Computed values

compound	symmetry	system	functional	remark	result	experiment
C1b MnNiSb	-	-	revPBE	-	longitudinal speed of sound 4.74 km/s; transverse speed of sound 2.54 km/s; Debye temperature 325 K	Debye temperature = 312 K (bulk, from wave vector dependent scattering, inelastic neutron scattering)
BaCuAl2	R3m, no. 160	-	DFT (r2SCAN)	-	electrons per atom (filled shells, Ba 5p) 6.0; band centre from the Fermi level (filled shells, Ba 5p) -13.90 eV; electrons per atom (filled shells, Cu 3d) 9.7; band centre from the Fermi level (filled shells, Cu 3d) -3.55 eV; electrons per atom (filled shells, Al 3p) 2.7; band centre from the Fermi level (filled shells, Al 3p) -2.64 eV	-
C18H10Cl2N2	P2_1/c, no. 14	-	r2SCAN + spin-orbit coupling	-	r2SCAN gap with the coupling 2.25 eV	-
CdZnOS	Pca2_1, no. 29	-	hybrid DFT (HSE06)	-	computed band gap 2.11 eV	-
MnRhSnO6	P4_2nm, no. 102	-	PBEsol+U	-	static permittivity 20.6	-
rhombohedral CaCN2(01-12) on tetragonal ZnF2(110)	-	-	r2SCAN+rVV10 with HSE06 band edges	-	valence offset (film less substrate) 4.20 eV; conduction offset (film less substrate) 2.90 eV	-
CaO4	P2/m, no. 10	-	DFT (PBEsol)	-	lowest optical phonon at the zone centre (negative if imaginary) 72.12 cm⁻¹	-
CaSbS3	Pnma, no. 62	-	DFT (r2SCAN)	-	unscreened plasma energy of free electrons 2.39 eV; least unscreened plasma energy over polarisations 1.47 eV; lowest plasmon 18.20 eV; sunlight absorbed by an opaque piece 66 %; daylight through a 10 nm film 49 %; width of hyperbolic range 0.00 eV	-
YAuGa5	P4/mmm, no. 123	-	DFT (r2SCAN)	-	mean Bader basin volume (Y) 15.2 Å³; mean Bader basin volume (Au) 23.6 Å³; mean Bader basin volume (Ga) 19.2 Å³	-
half-Heusler HfCoSb	F-43m	Te on Sb's site, in the growth that favours it most	r2SCAN with HSE06 band edges	further charges may be stable	formation energy with Fermi level at valence band top (charge +1) -0.71 eV; formation energy with Fermi level at valence band top (charge 0) 0.73 eV	-
Ca3BN3	P4/mmm, no. 123	-	Boltzmann equation in r2SCAN	-	share of the lattice thermal conductivity that is tunnelling between modes at 300 K by the Boltzmann equation in r2SCAN 2.07 %; ratio of the best direction's lattice thermal conductivity to the worst's at 300 K by the Boltzmann equation in r2SCAN 2.57; lattice thermal conductivity in its worst direction at 300 K by the Boltzmann equation in r2SCAN 5.15 W/(m K); mean width of the phonons, as a share of their frequency, at 300 K by the Boltzmann equation in r2SCAN 1.60 %; mean lattice thermal conductivity at 300 K by the Boltzmann equation in r2SCAN 10.54 W/(m K)	-
zinc metagermanate ilmenite	-	-	DFT (r2SCAN)	-	lattice thermal conductivity along a at 300 K by the Boltzmann equation in r2SCAN 10.66 W/(m K); lattice thermal conductivity along b at 300 K by the Boltzmann equation in r2SCAN 10.66 W/(m K); lattice thermal conductivity along c at 300 K by the Boltzmann equation in r2SCAN 7.02 W/(m K); free path beyond which half of the heat is carried at 300 K by the Boltzmann equation in r2SCAN 44.5 nm; mean lattice thermal conductivity with one isotope of each element at 300 K by the Boltzmann equation in r2SCAN 9.61 W/(m K); share of the heat-carrying phonons' scattering that is by four-phonon collisions at 300 K by the Boltzmann equation in r2SCAN 10.6 %	-
Al2Se5	C2/m	-	r2SCAN + spin-orbit coupling	-	undoped conductivity over relaxation time (best conducting, 900 K) 0.0016 ×10¹⁸ per Ω m s; undoped conductivity over relaxation time (second, 900 K) 0.00036 ×10¹⁸ per Ω m s; undoped conductivity over relaxation time (third, 900 K) 0.00018 ×10¹⁸ per Ω m s	-
RbTl2InCl6	R-3, no. 148	-	r2SCAN+rVV10	-	mean Bader basin volume (Rb) 27.9 Å³; mean Bader basin volume (Tl) 35.1 Å³; mean Bader basin volume (In) 13.3 Å³; mean Bader basin volume (Cl) 32.5 Å³	-
B4 zinc monoxide	-	Sn–Mg defect pair (Sn_Zn–Mg_Zn)	hybrid DFT (HSE06)	-	net spin moment (charge +2) 0 μB; net spin moment (charge +1) 1 μB	-
Ta2Ru3Si2	R3m, no. 160	-	DFT (r2SCAN)	-	computed least direct gap with spin-orbit coupling 1.03 eV	-
InAlAs2	R3m, no. 160	-	GW (G0W0@r2SCAN)	-	computed band gap 1.56 eV	-
C10H18N8O14U	P-1, no. 2	-	r2SCAN+rVV10	-	volume 10.0 Å³ per atom	-
AuRhS2	P2/c, no. 13	-	DFT (r2SCAN)	-	hole mass (at 18° from [10−1]) 0.11 m_e; hole mass (at 12° from [101]) 1.3 m_e; hole mass (along b) 1.9 m_e	-
NiB4O7	Cmcm	at 600 K	r2SCAN+U	-	median free path (heat carriers) 42 nm; median speed (heat carriers) 5.4 km/s; median lifetime (heat carriers) 7.0 ps	-
Tc3Ge	P63/mmc	(21-30) surface	DFT (r2SCAN)	-	surface energy 1.77 J/m²	-
K3Sc3CrTe8	R-3m, no. 166	-	r2SCAN+rVV10	-	mean Bader basin volume (K) 22.8 Å³; mean Bader basin volume (Sc) 11.7 Å³; mean Bader basin volume (Cr) 12.8 Å³; mean Bader basin volume (Te) 45.5 Å³	-
Tl3PbCl5	P4_1, no. 76	-	r2SCAN+rVV10 and r2SCAN	-	elastic constant (C11) 32.9 GPa; elastic constant (C12) 25.3 GPa; elastic constant (C13) 19.6 GPa; elastic constant (C33) 39.3 GPa; elastic constant (C44) 9.3 GPa; elastic constant (C66) 11.3 GPa	-
Na2LiVO4	Pmn21	-	DFT (r2SCAN)	-	field gradient Vzz (Na) -1.14 ×10²¹ V/m²; field gradient's asymmetry (Na) 0.32; quadrupole coupling size (Na) 2.87 MHz; highest NQR line (Na) 1.46 MHz; field gradient Vzz (Li) 0.066 ×10²¹ V/m²; field gradient's asymmetry (Li) 0.31	-
C	Fd-3m	Mg on C's site next to P on C's site	hybrid DFT (HSE06)	shallow levels aren't counted	highest stable charge 1 e; lowest stable charge -1 e	-
platinum dialuminide	Pnma, no. 62	-	DFT (r2SCAN)	-	permittivity at 633 nm (ε1) -0.75; permittivity at 633 nm (ε2) 15	-
ditantalum pentoxide	Pmmn, no. 59	ε_biax = +0.8% in the (100) plane	DFT (r2SCAN)	-	computed band gap 2.97 eV	unstrained Ta2O5 (phase not stated): band gap = 3.9 eV
Pt2Sn5	R-3m, no. 166	-	DFT (r2SCAN)	-	width of hyperbolic range 0.00 eV; mean interband ε2 from 800 to 2500 nm 48	-
Ba6Pt2S	R-3	-	DFT (r2SCAN)	-	plasma frequency 2.07 eV; rms Fermi velocity 3.23 ×10⁵ m/s; resistivity times mean free path 38.5 ×10⁻¹⁶ Ω m²; lowest plasma frequency 1.99 eV; highest plasma frequency 2.10 eV; resistivity times mean free path along best axis 36.9 ×10⁻¹⁶ Ω m²	-
EuAgTiO4	Pbcm, no. 57	-	DFT (r2SCAN)	-	energy of formation -2.57 eV per atom	-
(0001)-oriented La5Ni2PtGa2Si3BrF surface	R3m, no. 160	-	r2SCAN+rVV10	-	surface energy 0.31 J/m²	-
K2NpPu2S6	C2/m, no. 12	-	r2SCAN+rVV10	-	largest spin moment within a sphere 4.68 μB	-